DFT results

- MnW7(P2O7)8 [P-1]: HSE06 hybrid DFT average volume per atom 13.4 Å³/atom
- ordered Hf₀.₅Zr₀.₅N [No. 187]: MACE-MPA-0 (machine-learned potential) average volume per atom 12.0 Å³/atom
- sodium pertechnetate (NaTcO₄) [No. 14]: r2SCAN+rVV10 average volume per atom 14.7 Å³/atom
- Pd₃PtAu [No. 14]: r2SCAN meta-GGA average volume per atom 15.5 Å³/atom
- BaMgCuGa [No. 160]: r2SCAN meta-GGA average volume per atom 26.5 Å³/atom
- Ta₄Mo₃ [No. 160]: SevenNet-0 (machine-learned potential) average volume per atom 17.1 Å³/atom
- C14 Laves phase DyRe₂: r2SCAN meta-GGA average volume per atom 18.5 Å³/atom
- RbNiPuBr₆ [No. 163]: r2SCAN+U average volume per atom 36.9 Å³/atom
- Y3ScS6 [P21/m]: r2SCAN meta-GGA average volume per atom 22.2 Å³/atom
- K₃Ca₂SbO₆ [No. 12]: r2SCAN meta-GGA average volume per atom 15.1 Å³/atom
- SrMg2As2O8 [R-3]: DFT (PBEsol) average volume per atom 12.2 Å³/atom
- Lu12Y11NbO26(O2)11 [P1]: r2SCAN meta-GGA average volume per atom 12.4 Å³/atom